Compound  Symmetry  System  Method  Result  measured
hexagonal Tb<sub>3</sub>CuSnS<sub>7</sub>  P6<sub>3</sub>  -  r²SCAN  largest Pockels coefficient 1.34 pm/V; largest n3r 25.0 pm/V; largest n3r over the permittivity along the field 1.72 pm/V  -
K3NaSn3Se8  P4/nbm  -  revPBE+D3  energy of formation -0.8 eV/atom  -
orthorhombic Nb<sub>2</sub>Ru<sub>3</sub>Zn  Cmmm  -  r²SCAN  resistivity times mean free path along worst axis 39.5 ×10⁻¹⁶ Ω m²  -
tetragonal Ni<sub>5</sub>SnSi  P4/mmm  -  r²SCAN  volume 12 Å³/atom  -
Ta2WGe2  P4/mbm  -  rev-vdW-DF2  calculated band gap 0.0 eV  -
Ca3Al3SbSi2O14  P321  (10-10) surface, ending in O over Ca, from the bulk band edges  r²SCAN  surface ionization energy 8.0 eV  -
monoclinic CoTeO<sub>4</sub>  P2/m  T = 600 K  r²SCAN+U+rVV10  lattice thermal conductivity 6.7 W/(m K); isotopically pure lattice thermal conductivity 6.7 W/(m K); lattice thermal conductivity in 100 nm grains 5.2 W/(m K); lattice thermal diffusivity 2.1 mm²/s; isochoric heat capacity 3.17 MJ/(m³ K); heat capacity weighted anharmonic linewidth percent of frequency 4.0  -
orthorhombic ScZrCu<sub>6</sub>  Pmm2  -  r²SCAN  plasma frequency 4.07 eV; rms Fermi velocity 4.41 ×10⁵ m/s; resistivity times mean free path 14.0 ×10⁻¹⁶ Ω m²; lowest plasma frequency 3.56 eV; highest plasma frequency 4.79 eV; resistivity times mean free path along best axis 10.4 ×10⁻¹⁶ Ω m²  -
hexagonal YbRe<sub>2</sub>  P6<sub>3</sub>/mmc  -  r²SCAN  plasma frequency 3.72 eV; rms Fermi velocity 2.95 ×10⁵ m/s; resistivity times mean free path 12.2 ×10⁻¹⁶ Ω m²; lowest plasma frequency 3.65 eV; highest plasma frequency 3.86 eV; resistivity times mean free path along best axis 9.73 ×10⁻¹⁶ Ω m²  -
Zr6MnSi2  P-62m  -  r²SCAN  plasma frequency 2.50 eV; rms Fermi velocity 2.25 ×10⁵ m/s; resistivity times mean free path 19.3 ×10⁻¹⁶ Ω m²; lowest plasma frequency 1.97 eV; highest plasma frequency 3.31 eV; resistivity times mean free path along best axis 11.1 ×10⁻¹⁶ Ω m²  -
triclinic RbCuBr<sub>6</sub>  P-1  -  r²SCAN+rVV10  mean electron mass 0.63 m_e  -
K3Lu(PO4)2  P21/m  -  r²SCAN  energy above hull 0.0 meV/atom; cohesive energy 5.40 eV/atom; density 3.96 g/cm³  -
tetragonal MoRu<sub>4</sub>Al<sub>3</sub>  P4/mmm  neutral aluminum vacancy defect (site 2 of 3), simulation box of 32 atoms  PBEsol+DMFT  largest lasting moment of a d shell in the paramagnet 0.088 μB; largest instantaneous moment of a d shell 1.713 μB  -
CrMn2Pt  I4/mmm  -  r²SCAN  magnetisation 0.89 T; spin polarisation at Fermi level -3 %  -
hexagonal Ag<sub>2</sub>Ga  P-62m  -  r²SCAN  calculated band gap 0.0 eV  -
Rb2KInBr6  P21/c  -  r²SCAN+rVV10  electrons per atom (filled shells, In 5p) 1.5; electrons per atom (filled shells, Br 4p) 5.6; band centre from the valence band top (filled shells, Br 4p) -0.82 eV  -
monoclinic SrGa<sub>7</sub>  C2/m  -  r²SCAN  colour CIELAB (L*) 87; colour CIELAB (a*) 0.00; colour CIELAB (b*) 0.00; colour CIELAB (C*) 0.00  -
cubic CaF<sub>2</sub>  -  -  r²SCAN  highest mode slope 5.8 cm-1/GPa; highest mode Gruneisen parameter 1.57; least Gruneisen parameter of modes from 50 cm-1 1.57; bulk modulus 90 GPa  bulk modulus = 86.3 GPa (fluorite, 298 K, adiabatic)
cubic MgMnCr<sub>4</sub>Se<sub>8</sub>  F-43m  T = 600 K  r²SCAN  frequency below which heat is carried in 100 nm grains (50%) 55 cm-1; frequency below which heat is carried in 100 nm grains (90%) 117 cm-1  -
monoclinic Sr<sub>3</sub>Ir<sub>2</sub>In<sub>3</sub>  C2/m  -  r²SCAN  mean Bader charge (Sr) 1.33 e; mean Bader charge (Ir) -1.17 e; mean Bader charge (In) -0.55 e  -
tetragonal Na<sub>5</sub>LaW<sub>4</sub>O<sub>16</sub>  I4<sub>1</sub>/a  -  r²SCAN  energy above hull 8 meV/atom; cohesive energy 5.85 eV/atom; density 5.34 g/cm³; formation energy with spin-orbit coupling -2.513 eV/atom  -
tetragonal FeAgZn<sub>6</sub>  P4/mmm  -  r²SCAN  mean Bader charge (Fe) 0.10 e; mean Bader charge (Ag) -0.35 e; mean Bader charge (Zn) 0.04 e  -
rhombohedral Ag<sub>4</sub>CuS<sub>2</sub>  R-3m  (0001) surface plane, 14.2 Å thick  r²SCAN  surface energy 0.2 J/m2  -
monoclinic AgCrHfS<sub>4</sub>  P2/m  -  r²SCAN  quadrupole coupling size (Hf) 263 MHz; highest NQR line (Hf) 54.7 MHz  -